Computed values

compound, space group, system, method, computed band gap [eV], measured
V3MoSe8, Pm, -, hybrid DFT (HSE06), 0.0, -
FeAl5, I4/mcm, -, DFT (r2SCAN), 0.0, -
LiVF6, C2/m, -, hybrid DFT (HSE06), 4.9, -
Bi2GeO5, Cmc21, +2% (001) biaxial strain, rev-vdW-DF2, 2.6, "Bi2GeO5 (orthorhombic, Cmc21): optical gap = 3.35 eV (powder, nanostructure, from absorption edge near 370 nm, nanosheet microflowers, UV-vis diffuse reflectance)"